{"formula": "Au-Sn compound AuSn₂", "sg": "I4/mmm, No. 139", "xc": "PBE", "unit cell volume [Å³]": 148.5, "number of atoms in the cell": 6}
{"formula": "tantalum arsenide TaAs", "sg": "F4̄3m, No. 216", "xc": "MACE-MPA-0 (machine-learned potential)", "unit cell volume (Z = 4) [Å³]": 196.5}
{"formula": "titanium tantalum zinc carbide Ti₂TaZnC₂", "sg": "P6₃/mmc, No. 194", "xc": "r²SCAN", "unit cell volume [Å³]": 154.8, "number of formula units Z": 2}
{"formula": "Nb-Au compound NbAu", "sg": "P2₁/m, No. 11", "xc": "HSE12+SOC", "unit cell volume (4 atoms) [Å³]": 69.75}
{"formula": "sodium silver rhenium oxide NaAgRe₂O₈", "sg": "I4̄, No. 82", "xc": "r2SCAN+rVV10", "unit cell volume (Z = 2) [Å³]": 321.4}
{"formula": "B1 HfC", "xc": "LDA", "unit cell volume (8 atoms) [Å³]": 95.98}
{"formula": "platinum gold tin germanide PtAu₂Sn₂Ge₂", "sg": "C2/m, No. 12", "xc": "r²SCAN", "unit cell volume (14 atoms) [Å³]": 289.8, "volume per atom [Å³]": 20.70}
{"formula": "Ba2B10O17", "sg": "P-1", "xc": "LAK", "unit cell volume (Z = 2) [Å³]": 627.6}
{"formula": "SrTiF6", "sg": "R-3m", "xc": "LDA", "unit cell volume (hexagonal axes) [Å³]": 285.9, "number of formula units Z": 3}
{"formula": "LuOF", "sg": "R3̄m, No. 166", "xc": "rev-vdW-DF2", "unit cell volume (hexagonal axes, Z = 6) [Å³]": 252.7, "volume per atom [Å³]": 14.04}
{"formula": "CoNi2Ga3", "sg": "P4/mmm", "xc": "HSE06", "unit cell volume (Z = 1) [Å³]": 70.93}
{"formula": "BOF", "sg": "Amm2", "xc": "r2SCAN+rVV10", "unit cell volume (Z = 2) [Å³]": 61.86, "volume per atom [Å³]": 10.31}